DFT results

Formula & Symmetry & Method & Result \\
\hline
chalcopyrite-type ZGP & - & r2SCAN & cell volume V 318.9 Å³; number of formula units Z 4 \\
Hf3TiNb2CoSb2 & Amm2 & PBEsol & cell volume V 335.9 Å³; number of atoms in the cell 18; volume per atom 18.66 Å³ \\
ordered In0.6Ga0.2Al0.2N & Cm & PBE0 & cell volume V (20 atoms) 268.8 Å³ \\
C16H10FNOS & P-1 & r2SCAN+rVV10 & cell volume V (60 atoms) 648.6 Å³ \\
Li8TaO6 & R-3 & PBE & cell volume V (hexagonal axes, Z = 3) 398.5 Å³ \\
ScSb3Se6 & P2_1/c & r2SCAN+rVV10 & cell volume V (Z = 4) 1101 Å³ \\
SrGeF & R-3m & r2SCAN & cell volume V (hexagonal axes) 375.2 Å³; number of formula units Z 6; volume per atom 20.85 Å³ \\
CaMgScGe2 & Cmmm & PET-OMat-S (machine-learned potential) & cell volume V (Z = 4) 433.0 Å³; volume per atom 21.65 Å³ \\
Mo3TiN4 & Pm-3m & r2SCAN & cell volume V 79.56 Å³; number of atoms in the cell 8 \\
Bi17As2 & R3m & r2SCAN+rVV10 & cell volume V (hexagonal axes) 3865 Å³; number of formula units Z 6 \\
YAu2 & Imma & r2SCAN & cell volume V (12 atoms) 260.3 Å³ \\
ordered Sc0.5Al0.5N & P3m1 & r2SCAN & cell volume V 99.07 Å³; number of atoms in the cell 8 \\